First-principles data

Q: What does HSE06 give for tetragonal TiCo$_2$P$_2$ in I4/mmm (remark: another spin order may be lower)?
A: The total spin moment is 1.65 μB per formula unit.

Q: What does optB86b-vdW+U give for trigonal Li$_2$MnN$_2$ in P$\bar{3}$m1 (remark: other calculations of this phase find no net moment)?
A: The magnetic moment is 3.0 μB per formula unit.

Q: What does rev-vdW-DF2 give for tetragonal ZrSiSe in P4/nmm?
A: The net magnetic moment is 0.00 μB per formula unit.

Task: estimate the r2SCAN result for orthorhombic Pb$_2$TiTcO$_6$ in Pnc2.
Answer: magnetic moment 0.00 μB/formula unit

Q: What does r2SCAN give for YbNiH3 in Pm-3m?
A: The total spin moment per formula unit is 0.00 μB.

Task: estimate the r2SCAN result for PbCe2ThGe4O16 in C2.
Answer: magnetic moment 0.00 μB/formula unit

Q: What does PBEsol give for trigonal IrCo$_4$Ni$_3$ in P3m1 (remark: another spin order may be lower)?
A: The total spin moment per formula unit is 8.55 μB.

Q: What does r2SCAN give for hexagonal NbN in P$\bar{6}$2m?
A: The net magnetic moment is 0.00 μB per formula unit.

Q: What does r2SCAN give for tetragonal Li$_2$InGaSn$_2$ in P$\bar{4}$m2?
A: The total spin moment is 0.00 μB per formula unit.

Task: estimate the r2SCAN+rVV10 result for BaPb3Cl8 in I4/mmm.
Answer: magnetic moment 0.00 μB/formula unit

Task: estimate the r2SCAN result for orthorhombic Ca$_2$ScO$_3$ in Immm.
Answer: net moment m per formula unit 0.00 Bohr magnetons

Task: estimate the HSE06 result for orthorhombic MgHgF$_4$ in Cmmm.
Answer: net magnetic moment 0.00 μB per formula unit

Task: estimate the LDA result for monoclinic MgCu$_2$Cl$_6$ in C2/m (remark: doubtful: the run may have ended in a false, metastable or unconverged electronic or spin state).
Answer: total spin moment 0.00 μB/formula unit

Task: estimate the MVS result for MnCoPtNi in Pmmm (remark: another spin order may be lower).
Answer: total magnetic moment 6.84 μB per formula unit

Task: estimate the r2SCAN result for cubic V$_{15}$Rh in Pm$\bar{3}$m.
Answer: net magnetic moment 2.41 μB/formula unit

Q: What does r2SCAN+rVV10 give for BiIn2S4 in Imma?
A: The magnetic moment is 0.00 μB per formula unit.

Q: What does r2SCAN+rVV10 give for orthorhombic PuTeO$_5$ in Pbcm?
A: The total magnetic moment per formula unit is 2.00 μB.

Task: estimate the r2SCAN result for Sc6NiRu2 in Fmmm.
Answer: total magnetic moment 1.9 μB per formula unit

Q: What does r2SCAN+U give for orthorhombic Zn$_2$GeO$_4$ in Imma?
A: The magnetic moment is 0.00 μB/formula unit.

Task: estimate the r2SCAN result for cubic OsPdSb$_6$ in Pn$\bar{3}$.
Answer: net moment 0.00 μB/formula unit

Task: estimate the r2SCAN result for ScNb3Mo2N6 in P-6.
Answer: magnetic moment 0.00 μB per formula unit

Q: What does r2SCAN+U give for CaLaCrSnO6 in Pc?
A: The total spin moment is 3.0 μB per formula unit.

Task: estimate the r2SCAN+rVV10 result for orthorhombic LaPtAu in Imma.
Answer: magnetic moment 0.00 μB/formula unit

Q: What does r2SCAN give for hexagonal PaRu$_3$B$_2$ in P6/mmm (remark: the magnetic order is undecided)?
A: The total spin moment is 0.60 μB per formula unit.